compound; symmetry; method; result
Tb11Ni4In9; Cmmm; r2SCAN meta-GGA; "main component V_zz of the EFG tensor at Ni 6.10 ×10²¹ V/m²; EFG asymmetry (Ni) 0.62; size of the Ni NMR quadrupolar coupling C_Q 23.9 MHz; maximum nickel nuclear quadrupole resonance (NQR) frequency 12.7 MHz"
pyrite-type OsSe2; -; r2SCAN meta-GGA; "main component V_zz of the EFG tensor at Se 23.5 ×10²¹ V/m²; EFG asymmetry (Se) 0.00"
CoRuAs4; P2/m; r2SCAN meta-GGA; "main component V_zz of the EFG tensor at Co -1.01 ×10²¹ V/m²; EFG asymmetry (Co) 0.61; size of the Co NMR quadrupolar coupling C_Q 10.2 MHz; maximum cobalt nuclear quadrupole resonance (NQR) frequency 2.10 MHz; main component V_zz of the EFG tensor at Ru 15.8 ×10²¹ V/m²; EFG asymmetry (Ru) 0.82"
Ca3La2Ag9; C222; r2SCAN meta-GGA; "main component V_zz of the EFG tensor at La -0.59 ×10²¹ V/m²; EFG asymmetry (La) 0.46; size of the La NMR quadrupolar coupling C_Q 2.96 MHz; maximum lanthanum nuclear quadrupole resonance (NQR) frequency 0.621 MHz"
La3NiZn3; Imm2; r2SCAN meta-GGA; "main component V_zz of the EFG tensor at Ni 7.77 ×10²¹ V/m²; EFG asymmetry (Ni) 0.59; size of the Ni NMR quadrupolar coupling C_Q 30.4 MHz; maximum nickel nuclear quadrupole resonance (NQR) frequency 16.1 MHz"
MgPd12Ga3; P4/mmm; r2SCAN meta-GGA; "main component V_zz of the EFG tensor at Mg 0.13 ×10²¹ V/m²; EFG asymmetry (Mg) 0.00; size of the Mg NMR quadrupolar coupling C_Q 0.628 MHz; maximum magnesium nuclear quadrupole resonance (NQR) frequency 0.188 MHz"
Cu2AgAu2; P4/mbm; r2SCAN meta-GGA; "main component V_zz of the EFG tensor at Cu -1.89 ×10²¹ V/m²; EFG asymmetry (Cu) 0.61; size of the Cu NMR quadrupolar coupling C_Q 10.1 MHz; maximum copper nuclear quadrupole resonance (NQR) frequency 5.34 MHz; main component V_zz of the EFG tensor at Ag 3.35 ×10²¹ V/m²; EFG asymmetry (Ag) 0.00"
Sr12Ag6In; Im-3; r2SCAN meta-GGA; "main component V_zz of the EFG tensor at Sr 2.32 ×10²¹ V/m²; EFG asymmetry (Sr) 0.93; size of the Sr NMR quadrupolar coupling C_Q 17.1 MHz; maximum strontium nuclear quadrupole resonance (NQR) frequency 2.64 MHz; main component V_zz of the EFG tensor at Ag 7.03 ×10²¹ V/m²; EFG asymmetry (Ag) 0.19"
BaInGe2S6; C2/c; r2SCAN+rVV10; "main component V_zz of the EFG tensor at Ba 9.13 ×10²¹ V/m²; EFG asymmetry (Ba) 0.42; size of the Ba NMR quadrupolar coupling C_Q 52.1 MHz; maximum barium nuclear quadrupole resonance (NQR) frequency 26.8 MHz; main component V_zz of the EFG tensor at In -4.39 ×10²¹ V/m²; EFG asymmetry (In) 0.56"
Hf9W4S; P6_3/mmc; r2SCAN meta-GGA; "main component V_zz of the EFG tensor at S -2.65 ×10²¹ V/m²; EFG asymmetry (S) 0.00; size of the S NMR quadrupolar coupling C_Q 4.44 MHz; maximum sulfur nuclear quadrupole resonance (NQR) frequency 2.22 MHz"
Sr2Pd6Ge; P-3m1; r2SCAN meta-GGA; "main component V_zz of the EFG tensor at Sr -0.09 ×10²¹ V/m²; EFG asymmetry (Sr) 0.00; size of the Sr NMR quadrupolar coupling C_Q 0.652 MHz; maximum strontium nuclear quadrupole resonance (NQR) frequency 0.109 MHz; main component V_zz of the EFG tensor at Pd -8.76 ×10²¹ V/m²; EFG asymmetry (Pd) 0.18"
TlNb2PS10; Pc; r2SCAN+rVV10; "main component V_zz of the EFG tensor at Tl 15.4 ×10²¹ V/m²; EFG asymmetry (Tl) 0.92; main component V_zz of the EFG tensor at P -2.67 ×10²¹ V/m²; EFG asymmetry (P) 0.64"
CrFeB; Ima2; r2SCAN meta-GGA; "main component V_zz of the EFG tensor at B 0.92 ×10²¹ V/m²; EFG asymmetry (B) 0.15; size of the B NMR quadrupolar coupling C_Q 0.901 MHz; maximum boron nuclear quadrupole resonance (NQR) frequency 0.452 MHz"
KNa2O(OH); I4mm; r2SCAN meta-GGA; "main component V_zz of the EFG tensor at K 2.97 ×10²¹ V/m²; EFG asymmetry (K) 0.00; size of the K NMR quadrupolar coupling C_Q 4.33 MHz; maximum potassium nuclear quadrupole resonance (NQR) frequency 2.16 MHz; main component V_zz of the EFG tensor at Na -1.26 ×10²¹ V/m²; EFG asymmetry (Na) 0.81"
BaMgAs2; Fmm2; r2SCAN+rVV10; "main component V_zz of the EFG tensor at Ba -1.91 ×10²¹ V/m²; EFG asymmetry (Ba) 0.19; size of the Ba NMR quadrupolar coupling C_Q 10.9 MHz; maximum barium nuclear quadrupole resonance (NQR) frequency 5.50 MHz; main component V_zz of the EFG tensor at Mg 0.21 ×10²¹ V/m²"
Ba2Ag3ZnSb4; P-4m2; r2SCAN+rVV10; "main component V_zz of the EFG tensor at Ba 2.68 ×10²¹ V/m²; EFG asymmetry (Ba) 0.57; size of the Ba NMR quadrupolar coupling C_Q 15.3 MHz; maximum barium nuclear quadrupole resonance (NQR) frequency 8.05 MHz; main component V_zz of the EFG tensor at Zn -0.75 ×10²¹ V/m²; EFG asymmetry (Zn) 0.00"